According to r2SCAN, CuPt-ordered In0.5Ga0.5P (#160) has a rate of change of the top mode's frequency with pressure of 6.4 cm-1/GPa, a Grüneisen parameter of the highest-frequency mode of 1.34, a lowest Grüneisen parameter among modes from 50 cm-1 upward of -1.3 and a B of 75 GPa. At the r2SCAN+rVV10 level, MgCdTe2 (P-4m2) shows a rate of change of the top mode's frequency with pressure of 8.0 cm-1/GPa, a Grüneisen parameter of the highest-frequency mode of 1.25, a lowest Grüneisen parameter among modes from 50 cm-1 upward of 1.25 and a B of 40 GPa. According to r2SCAN, Li8TaNb7O24 (R3) has a rate of change of the top mode's frequency with pressure of 3.0 cm-1/GPa, a Grüneisen parameter of the highest-frequency mode of 0.40, a lowest Grüneisen parameter among modes from 50 cm-1 upward of -0.6 and a B of 118 GPa. At the r2SCAN level, SrGaGe (strontium gallium germanide) (#194) shows a rate of change of the top mode's frequency with pressure of 5.7 cm-1/GPa, a Grüneisen parameter of the highest-frequency mode of 1.15, a lowest Grüneisen parameter among modes from 50 cm-1 upward of -0.1 and a B of 49 GPa. At the r2SCAN+rVV10 level, kesterite AgCuZnSnSe4 shows a rate of change of the top mode's frequency with pressure of 5.8 cm-1/GPa, a Grüneisen parameter of the highest-frequency mode of 1.61, a lowest Grüneisen parameter among modes from 50 cm-1 upward of -0.7 and a B of 62 GPa. At the r2SCAN level, SrNb4O6 (P4/mmm) shows a rate of change of the top mode's frequency with pressure of 8.2 cm-1/GPa, a Grüneisen parameter of the highest-frequency mode of 2.35, a lowest Grüneisen parameter among modes from 50 cm-1 upward of -0.44 and a B of 205 GPa. At the r2SCAN level, Ag2MgGeS4 (#31) shows a rate of change of the top mode's frequency with pressure of 7.2 cm-1/GPa, a Grüneisen parameter of the highest-frequency mode of 1.07, a lowest Grüneisen parameter among modes from 50 cm-1 upward of -1.1 and a B of 58 GPa.